Calculated properties

When L10 FeNi (space group P4/mmm) is calculated with PBEsol, the volume of the conventional unit cell (Z = 1) is 21.56 Å³.
When GaAlAs2 (space group #160) is calculated with PBEsol, the volume of the conventional unit cell (hexagonal axes) is 547.4 Å³ and the number of formula units Z is 6.
We ran r2SCAN on SiGeSb (space group P-3m1) and found that its volume of the conventional unit cell (6 atoms) is 184.4 Å³.
We ran LDA on Li7Cu (space group #69) and found that its volume of the conventional unit cell (32 atoms) is 500.0 Å³.
We ran PBEsol on V4ZnC2S (space group #187) and found that its volume of the conventional unit cell (Z = 1) is 90.12 Å³.
When NaWF6 (space group #2) is calculated with r²SCAN+U+rVV10, the volume of the conventional unit cell is 111.6 Å³, the number of atoms in the cell is 8 and the volume per atom is 13.95 Å³.
We ran mBEEF on MgSnB4 (space group P6/mmm) and found that its volume of the conventional unit cell (6 atoms) is 64.18 Å³.
When UAu2 (space group #191) is calculated with PBEsol (remark: not the ground state), the volume of the conventional unit cell is 58.25 Å³, the number of formula units Z is 1 and the volume per atom is 19.42 Å³.